Calculated properties

## La₂MnGaO₆ (space group P2₁/c), absolute temperature 600 K
r2SCAN+U results
cubic forces at classical thermal displacements percent of harmonic: 21
four phonon percent of heat carrying phonons scattering: 11
tunnelling percent of conductivity: 32

## ReTe2 (space group P-1), electrons
r2SCAN + SOC results
remark: The undoped crystal's own electrons and holes change the coefficient by 10 μV/K or more up to 10¹⁹ per cm³ at 600 K and up to 10²⁰ at 900 K, and the second set's often at heavier doping and lower temperature too. Those values, of which some even have their sign reversed, hang on the gap, and on giving electrons and holes the same relaxation time. r2SCAN usually makes a gap too narrow. HSE06 gives these bands a gap of 0.81 eV
highest power factor over relaxation time (300 K): 10 ×10¹⁰ W/(m K² s)
highest power factor over relaxation time (600 K): 19 ×10¹⁰ W/(m K² s)
highest power factor over relaxation time (900 K): 23 ×10¹⁰ W/(m K² s)

## AgMoAsO6 (space group P-31c)
r²SCAN results
volume: 12.4 Å³ per atom

## quadruple perovskite YCu₃V₄O₁₂(111)
r²SCAN results
adsorption energy of H by r2SCAN: -0.87 eV
adsorption energy of S by r2SCAN: -0.57 eV
adsorption energy of H less that of S by r2SCAN: -0.30 eV

## Ba₆SeS₅ (space group C2/m)
r2SCAN+rVV10 results
energy above hull: 3 meV/atom
cohesive energy: 5.06 eV/atom
density: 4.43 g/cm³

## TlIn₂Br₂Cl (space group I4/mmm)
r2SCAN+rVV10 results
mean Bader basin volume (Tl): 33.2 Å³
mean Bader basin volume (In): 30.8 Å³
mean Bader basin volume (Br): 38.2 Å³
mean Bader basin volume (Cl): 33.5 Å³

## FeWCl₅ (space group C2/c)
r2SCAN+U+rVV10 results
Curie Weiss temperature: -106 K

## Ta4Nb3Pt (space group P4/mmm)
r²SCAN results
electrons per atom (filled shells, Ta 5d): 3.9
band centre from the Fermi level (filled shells, Ta 5d): -2.02 eV
electrons per atom (filled shells, Nb 4d): 4.4
band centre from the Fermi level (filled shells, Nb 4d): -1.87 eV
electrons per atom (filled shells, Pt 5d): 8.8
band centre from the Fermi level (filled shells, Pt 5d): -4.36 eV

## NaBa₄B₁₀O₁₈BrF₂ (space group P2₁/c)
r²SCAN results
mean Bader basin volume (Na): 8.2 Å³
mean Bader basin volume (Ba): 24.5 Å³
mean Bader basin volume (B): 1.3 Å³
mean Bader basin volume (O): 14.0 Å³
mean Bader basin volume (Br): 39.6 Å³
mean Bader basin volume (F): 15.8 Å³

## SrRu₂Ge₂(101) (space group I4/mmm), 4.0 Å slab
WC results
remark: doubtful: it includes the strain energy of another functional's geometry
surface energy: 1.71 J/m²

## TaAsS (space group P21/c)
r²SCAN results
remark: without LO-TO splitting
highest zone-center phonon: 383 cm⁻¹

## Nb₁₀Ge₆N (space group P3̄1m)
r²SCAN results
bulk modulus: 198 GPa